Li2PdIn (F-43m); DFT (PBEsol); density of states within about 0.2 eV of the Fermi level: 0.367 states/eV per atom; mean Fermi velocity: 8.931 10⁵ m/s; Drude plasma energy (mean over directions): 7.233 eV; resistivity times mean free path, ρλ (mean over directions): 8.881 10⁻¹⁶ Ω m²
ilmenite TiSnO3, neutral V_Sn center, Sn-rich regime; r²SCAN+rVV10; unrelaxed formation energy: 4.42 eV; change of net moment: 0.0 μB
Ti3Ni2Pt (P2/m); r2SCAN meta-GGA; elastic constant (C44): 64.5 GPa; elastic constant (C55): 57.9 GPa; elastic constant (C66): 33.4 GPa; elastic constant (C15): -12.4 GPa; elastic constant (C25): 23.0 GPa; elastic constant (C35): -4.6 GPa
Zn4P6ON12 (I-43m), p-type conduction; r²SCAN + spin-orbit coupling; Seebeck coefficient at 300 K (doping 1e+18 per cm³): 742 μV/K; Seebeck coefficient at 300 K (doping 1e+19 per cm³): 544 μV/K; Seebeck coefficient at 300 K (doping 1e+20 per cm³): 346 μV/K; Seebeck coefficient at 300 K (doping 1e+21 per cm³): 151 μV/K
LaY2P3 (Immm); r2SCAN meta-GGA; interband onset: 0.38 eV; sunlight absorbed by an opaque piece: 64 %; daylight through a 10 nm film: 44 %; width of hyperbolic range: 0.00 eV; mean interband ε2 from 800 to 2500 nm: 8.0
BaCaAg2As2 (P-3m1), -1% biaxial strain in the (11-20) plane; r2SCAN meta-GGA; volume: 25 Å³/atom
Sr2ZnGe2O7 melilite, p-type conduction; HSE06 + spin-orbit coupling (remark: The holes are so heavy that they may hop rather than move in bands, which the calculation assumes); Seebeck coefficient at 600 K (doping 1e+18 per cm³): 828 μV/K; Seebeck coefficient at 600 K (doping 1e+19 per cm³): 630 μV/K; Seebeck coefficient at 600 K (doping 1e+20 per cm³): 432 μV/K; Seebeck coefficient at 600 K (doping 1e+21 per cm³): 236 μV/K
Y5Sn (Cmmm); r2SCAN meta-GGA; magnetic moment: 0.0 μB/atom
MgFeSnO4 (Imma); r²SCAN+U; Neel temperature: 18 K; mean field temperature: 31 K; Curie Weiss temperature: -42 K; magnon bandwidth: 4.5 meV; fastest magnon speed: 1.8 km/s; slowest magnon speed: 0.94 km/s
SiTeS (P21/c), p-type conduction; HSE06 + spin-orbit coupling; Seebeck coefficient at 300 K (doping 1e+18 per cm³): 682 μV/K; Seebeck coefficient at 300 K (doping 1e+19 per cm³): 484 μV/K; Seebeck coefficient at 300 K (doping 1e+20 per cm³): 288 μV/K; Seebeck coefficient at 300 K (doping 1e+21 per cm³): 115 μV/K
La2YTe3 (Immm); r²SCAN+rVV10; permittivity at 633 nm (ε1): -0.58; permittivity at 633 nm (ε2): 3.9
Sr3Mg7Ag2 (R-3m); r2SCAN meta-GGA; states at the Fermi level per eV per atom of its element (Sr 4d): 1.16; states at the Fermi level per eV per atom of its element (Ag 4d): 0.031